First-principles data

| compound | symmetry | theory | logarithmic volume derivative of the magnetic moment | bulk modulus under hydrostatic loading [GPa] |
|---|---|---|---|---|
| CePdSn | P-62m | r²SCAN | 0.20 | 88.4 |
| RhMn3 | I4/mmm, #139 | r²SCAN | 0.64 | 120 |
| V2BiO6 | P-1, #2 | r2SCAN+U | 0.46 | 123 |
| Zn4La3Sr | P4/mmm, #123 | r²SCAN | 1.01 | 43.7 |
| V3Fe4Al | Pmmm | r²SCAN | 2.87 | 88.6 |
| Mn3CaGe2 | P6_3/mmc, #194 | r²SCAN | 0.55 | 57.7 |
| YFeAl4 | Pmma | r²SCAN | 3.95 | 92.3 |
| Mn2Ta | Fd-3m, #227 | r²SCAN | 3.02 | 135 |
| Y2Ru3Cu | R-3m | r²SCAN | 6.20 | 146 |
| In5Co2Zr4 | P2/m, #10 | r²SCAN | 1.88 | 99.3 |
| V2RhIr | Cmmm | r²SCAN | 9.46 | 251 |
| SnAg3La4 | I4/mmm, #139 | r²SCAN | -1.89 | 54.3 |